Computed values

At the HSE06 hybrid DFT level, a (001)-oriented surface of Cd2OS (I-42d) (top layer half a layer of Cd, then OS, from the bulk band edges) shows a surface ionization potential (IP) of 6.07 eV.
According to r2SCAN+rVV10, paraelectric SbSI (Pnma) has a bulk-to-shear modulus ratio of 1.77, a longitudinal sound velocity of 2.70 km/s, a vt of 1.54 km/s, a mean sound velocity vm of 1.71 km/s, a T_Debye of 163 K and a minimal lattice thermal conductivity (k_min) of 0.33 W m-1 K-1.
According to r2SCAN meta-GGA, Gd2W2O9 (Cmcm) has an average net Bader charge per Gd atom of 2.22 e, an average net Bader charge per W atom of 3.16 e and an average net Bader charge per O atom of -1.20 e.
According to r2SCAN meta-GGA, TiFe4Al3 (P4/mmm) has a magnetization M of 0.00 μ_B/atom.
According to r2SCAN+rVV10, C8H4N4O2Pb (C2221) has a Pb-site Vzz of 25.4 ×10²¹ V/m², an electric field gradient asymmetry η at the lead nucleus of 0.65, an O-site Vzz of 9.75 ×10²¹ V/m², an electric field gradient asymmetry η at the oxygen nucleus of 0.92, an O NQCC (absolute value) of 6.04 MHz and a maximum oxygen nuclear quadrupole resonance (NQR) frequency of 1.62 MHz.
At the r2SCAN+U level, Ba3Hf2MoO9 (C2/m) shows a magnetization M of 0.00 μ_B/atom.
According to r2SCAN+U, Na2CuP4O12 (C2/c) has a hull distance of 0.0 meV atom⁻¹ and a crystal density of 2.91 g cm⁻³.
At the r2SCAN+rVV10 level, C2H7BF4N4O (P21/c) shows an average net Bader charge per C atom of 1.95 e, an average net Bader charge per H atom of 0.50 e, an average net Bader charge per B atom of 2.52 e, an average net Bader charge per O atom of -1.27 e, an average net Bader charge per N atom of -1.31 e and an average net Bader charge per F atom of -0.86 e.
At the r2SCAN+rVV10 with HSE06 band edges level, F_O in ZnMoTeO6 (P21212) (Wyckoff position 4c at (0.22, 0.67, 0.11), growth conditions giving the defect its lowest formation energy) shows a formation energy (charge +1, Fermi level at VBM) of -1.85 eV, a formation energy (charge 0, Fermi level at VBM) of 1.47 eV and a formation energy (charge -1, Fermi level at VBM) of 4.82 eV.
According to r2SCAN meta-GGA, PbTiO4 (I41md) has a switching energy barrier ΔE (upper limit) of 198 meV atom⁻¹, a potential-well depth of the polar phase (upper limit) of 112 meV atom⁻¹, an upper bound on the ideal switching field of 60.0 MV/cm and an energy difference ΔE (non-polar reference minus polar structure) of 112 meV atom⁻¹.
At the r2SCAN+rVV10 level, a (100)-oriented surface of ordered AlSb0.5As0.5 (P-4m2) (top layer AlSb, then AlAs, from the bulk band edges) shows a CBM depth below vacuum of 4.24 eV.
According to r2SCAN meta-GGA, S on O's site in amorphous SrTiO3 (mean over sites, Fermi level at the valence band's top, against orthorhombic S8 and O2 molecules) (remark: the same calculation in HSE06 failed its lab check; a learned potential made the glass) has a formation energy for q = +2 of 0.28 eV, a formation energy for q = +1 of 1.88 eV, a formation energy for q = 0 of 2.72 eV and a formation energy for q = -1 of 6.06 eV.
According to r2SCAN+rVV10, a trigonal La2O3(0001)/orthorhombic BaTiO3(100) stack has an ideal work of separation (W_sep) of 1.65 J/m2, a closest atomic contact across the interface of 1.91 angstrom and an interface dipole potential step ΔV of -1.40 eV.
At the r2SCAN+SOC level, LuAuGe (P63mc) (remark: The undoped crystal's own electrons and holes change the coefficient by 10 μV/K or more up to 10²⁰ per cm³ at 300 K, up to 10²⁰ at 600 K and up to 10²⁰ at 900 K, and the second set's often at heavier doping and lower temperature too. Those values, of which some even have their sign reversed, hang on the overlap, and on giving electrons and holes the same relaxation time. r2SCAN can close a real gap) shows a thermopower S (undoped, a direction, 300 K) of -43 uV/K, a thermopower S (undoped, a direction, 600 K) of -45 uV/K, a thermopower S (undoped, a direction, 900 K) of -36 uV/K, an intrinsic Seebeck coefficient along the c axis at 300 K of -55 uV/K, an intrinsic Seebeck coefficient along the c axis at 600 K of -71 uV/K and an intrinsic Seebeck coefficient along the c axis at 900 K of -64 uV/K.
According to r2SCAN meta-GGA, MnRuAl12 (Amm2) has a per-atom electron population of the occupied Mn(3d) states of 6.2, a barycentre of the filled part of the Mn 3d band referenced to the Fermi energy of -1.78 eV, a per-atom electron population of the occupied Ru(4d) states of 7.7, a barycentre of the filled part of the Ru 4d band referenced to the Fermi energy of -3.23 eV, a per-atom electron population of the occupied Al(3p) states of 2.1 and a barycentre of the filled part of the Al 3p band referenced to the Fermi energy of -4.36 eV.
According to HSE06 hybrid DFT, Rb2Sn2SbP (P3m1) has a theoretical bandgap of 0.62 eV.